Calculations on Zn(O₂)F₂ (space group P2/c, #13) with r2SCAN+rVV10 yield an isochoric heat capacity (50 K) of 37.0 J/(mol K), an isochoric heat capacity (100 K) of 65.5 J/(mol K), an isochoric heat capacity (200 K) of 94.5 J/(mol K), an isochoric heat capacity (298 K) of 105.5 J/(mol K), an isochoric heat capacity (600 K) of 116.0 J/(mol K) and an isochoric heat capacity (1000 K) of 120.5 J/(mol K). Calculations on Pt9In2Sb (space group P4/mmm) with DFT-r2SCAN yield an energy above hull of 16 meV/atom, a cohesive energy of 5.24 eV/atom, a states at Fermi level of 0.48 per eV per atom, an unenhanced Sommerfeld coefficient of 13.6 mJ/(mol K²), a density of 17.9 g/cm³ and a formation energy with spin-orbit coupling of -0.338 eV/atom. Calculations on VNiRhPt (space group I4̄m2, #119) with DFT-r2SCAN yield an energy above hull of 5 meV/atom, a cohesive energy of 5.54 eV/atom, a states at Fermi level of 0.82 per eV per atom, an unenhanced Sommerfeld coefficient of 7.68 mJ/(mol K²), a density of 12.92 g/cm³ and a formation energy with spin-orbit coupling of -0.429 eV/atom. With DFT-r2SCAN, we obtain for Mg₃W₂Al₁₈ (space group Fd3̄m, #227) an energy above hull of 0.0 meV/atom, a cohesive energy of 3.83 eV/atom, a states at Fermi level of 0.24 per eV per atom, an unenhanced Sommerfeld coefficient of 12.9 mJ/(mol K²), a density of 3.97 g/cm³ and a formation energy with spin-orbit coupling of -0.101 eV/atom. With DFT-r2SCAN, we obtain for Zr₅C₄N (space group Immm, #71) an energy above hull of 0.0 meV/atom, a cohesive energy of 7.60 eV/atom, a states at Fermi level of 0.16 per eV per atom, an unenhanced Sommerfeld coefficient of 3.8 mJ/(mol K²) and a density of 6.68 g/cm³. With DFT-r2SCAN, we obtain for TaV₄W₅ (space group P4/mmm, #123) an energy above hull of 54 meV/atom, a cohesive energy of 6.71 eV/atom, a states at Fermi level of 0.81 per eV per atom, an unenhanced Sommerfeld coefficient of 19.0 mJ/(mol K²), a density of 14.52 g/cm³ and a formation energy with spin-orbit coupling of -0.055 eV/atom. With PBEsol+DMFT, we obtain for a (101̄0)-oriented TaRuCo surface (space group P6₃/mmc, #194) (3.6 Å thick film) an electronic heat capacity coefficient γ of 10.518 mJ/(mol K²). Calculations on ScZrTiIn (space group P4/nmm, #129) with DFT-r2SCAN yield an energy above hull of 97 meV/atom, a cohesive energy of 4.42 eV/atom, a states at Fermi level of 0.85 per eV per atom, an unenhanced Sommerfeld coefficient of 8.00 mJ/(mol K²) and a density of 5.84 g/cm³. Calculations on BaDyCuTe₃ (space group Cmcm, #63) with r2SCAN+rVV10 yield an isochoric heat capacity (50 K) of 82.2 J/(mol K), an isochoric heat capacity (100 K) of 125.4 J/(mol K), an isochoric heat capacity (200 K) of 142.8 J/(mol K), an isochoric heat capacity (298 K) of 146.4 J/(mol K), an isochoric heat capacity (600 K) of 148.8 J/(mol K) and an isochoric heat capacity (1000 K) of 149.4 J/(mol K). With PBEsol+DMFT, we obtain for Ba2CuO2F2 (space group I4/mmm) (at 8 GPa) (remark: doubtful: the run may have ended in a false, metastable or unconverged electronic or spin state) an electronic heat capacity coefficient γ of 14.525 mJ/(mol K²). With DFT-r2SCAN, we obtain for Sc₄MgCu₃ (space group Pmmm, #47) an energy above hull of 55 meV/atom, a cohesive energy of 3.85 eV/atom, a states at Fermi level of 0.73 per eV per atom, an unenhanced Sommerfeld coefficient of 13.84 mJ/(mol K²) and a density of 4.48 g/cm³. With PBEsol+DMFT, we obtain for VTaCS₂ (space group P3m1, #156) an electronic heat capacity coefficient γ of 3.320 mJ/(mol K²). Calculations on NbCoAl (space group P6̄2m, #189) with DFT-r2SCAN yield an energy above hull of 106 meV/atom, a cohesive energy of 5.26 eV/atom, a states at Fermi level of 0.15 per eV per atom, an unenhanced Sommerfeld coefficient of 1.08 mJ/(mol K²) and a density of 6.92 g/cm³. Calculations on MgBe₄Se₅ (space group I4̄, #82) (element: Mg) with r2SCAN+rVV10, harmonic, at constant volume yield a harmonic heat capacity at 298 K by r2SCAN of 205 J/(mol K). Calculations on Ca₂Y₂In₃ (space group R3̄m, #166) with DFT-r2SCAN yield an energy above hull of 95 meV/atom, a cohesive energy of 3.28 eV/atom, a states at Fermi level of 0.69 per eV per atom, an unenhanced Sommerfeld coefficient of 11.41 mJ/(mol K²) and a density of 4.70 g/cm³. With r2SCAN+rVV10, we obtain for La₈As₃NTe₄ (space group R3̄m, #166) an energy above hull of 76 meV/atom, a cohesive energy of 5.41 eV/atom, a states at Fermi level of 0.41 per eV per atom, an unenhanced Sommerfeld coefficient of 15.4 mJ/(mol K²), a density of 6.44 g/cm³ and a formation energy with spin-orbit coupling of -1.791 eV/atom. With PBEsol+DMFT, we obtain for Ti₂Co₄ZnAl (space group P4/mmm, #123) an electronic heat capacity coefficient γ of 13.032 mJ/(mol K²). With PET-MAD, harmonic, at constant volume, on a structure that the potential relaxed and DFT didn't, we obtain for NiGe₄ (space group P3̄m1, #164) a harmonic heat capacity at 298 K by a learned potential of 117.0 J/(mol K). With harmonic phonons in HSE06 (as a correction to r2SCAN's), we obtain for Ba2Bi2O5 (space group P21/c) a ratio of the lowest phonon gap's upper edge to its lower (1 if there is no gap) by HSE06 of 1.08, a zero-point energy by HSE06 of 42.3 meV per atom, a vibrational entropy at 298 K by HSE06 of 288.9 J/(mol K) and a harmonic heat capacity at 298 K by HSE06 of 196.2 J/(mol K). Calculations on amorphous Si50K25P25 oxide with r2SCAN+rVV10 (remark: a learned potential made the glass) yield a vibrational entropy at 300 K of 2.13 k_B per atom and a zero-point energy of 95.5 meV/atom. Calculations on Fe₂NiRh (space group Cmmm, #65) with DFT-r2SCAN yield an energy above hull of 89 meV/atom, a cohesive energy of 4.95 eV/atom, a states at Fermi level of 0.75 per eV per atom, an unenhanced Sommerfeld coefficient of 7.08 mJ/(mol K²) and a density of 9.06 g/cm³. Calculations on Mg₃Ru₂PdSn₃ (space group P6̄2m, #189) with DFT-r2SCAN yield an energy above hull of 80 meV/atom, a cohesive energy of 3.76 eV/atom, a states at Fermi level of 0.42 per eV per atom, an unenhanced Sommerfeld coefficient of 9.00 mJ/(mol K²), a density of 7.69 g/cm³ and a formation energy with spin-orbit coupling of -0.244 eV/atom. Calculations on GeSi₂S₆ (space group C2/c, #15) with DFT-r2SCAN yield an isochoric heat capacity (50 K) of 46.8 J/(mol K), an isochoric heat capacity (100 K) of 98.1 J/(mol K), an isochoric heat capacity (200 K) of 159.3 J/(mol K), an isochoric heat capacity (298 K) of 188.1 J/(mol K), an isochoric heat capacity (600 K) of 214.2 J/(mol K) and an isochoric heat capacity (1000 K) of 220.5 J/(mol K). With DFT-r2SCAN, we obtain for Cr₃RhIr₂ (space group Imma, #74) a cohesive energy of 5.23 eV/atom, a states at Fermi level of 1.13 per eV per atom, an unenhanced Sommerfeld coefficient of 16.02 mJ/(mol K²), a density of 13.08 g/cm³ and a formation energy with spin-orbit coupling of -0.209 eV/atom.